First-principles data

Al2 Ba3 Sb4 (space group Pnma) / r2SCAN+rVV10 / energy offset between the first and second valence bands 0.00 eV
U3NpOs2 (space group Cm) / r2SCAN / average partial charge on uranium by Bader partitioning 0.61 e / average partial charge on neptunium by Bader partitioning 0.43 e / average partial charge on osmium by Bader partitioning -1.13 e
Au1 Bi2 Pb2 Pd3 (space group Cm), (001) surface plane / r2SCAN / E_ads of CO (r2SCAN) -0.80 eV
Cd1 Hg2 S1 Te2 (space group Cmc21) / r2SCAN+rVV10 (remark: may be too low, without LO-TO splitting) / frequency of the highest phonon mode 276 cm-1